Simulation summary

crystal  space group  theory  conventional cell volume [Å³]  number of formula units Z
tetragonal Sr₂GeMoO₆  P4/mmm, tetragonal  r2SCAN+rVV10  236.8  2